Simulation summary

Zn₃PbTeSe₃ in Pm; LDA; unit cell volume 201.1 Å³; number of formula units Z 1; volume per atom 25.14 Å³
Cu₂AsS₆ in Pnnm; r²SCAN+rVV10; unit cell volume 317.3 Å³; number of atoms in the cell 18
BaNb₂O₆ (barium metaniobate) in R3m; r2SCAN; unit cell volume (hexagonal axes, Z = 9) 1137 Å³; volume per atom 14.04 Å³
Cr2TaMoC4 in Cm; PET-OMat-S (machine-learned potential); unit cell volume 308.8 Å³; number of atoms in the cell 32; volume per atom 9.650 Å³
KSbN₂ in Fd3̄m; PET-OMAD-S (machine-learned potential); unit cell volume 702.7 Å³; number of atoms in the cell 32
Bi₄Au₂CuThLaBa in Cc; r²SCAN+rVV10; unit cell volume (Z = 4) 1101 Å³
Cu₃Co in P4/nmm; LDA; unit cell volume (8 atoms) 85.35 Å³
Co₃NbP₂ in Pmn2₁; r²SCAN+rVV10; unit cell volume 419.0 Å³; number of formula units Z 6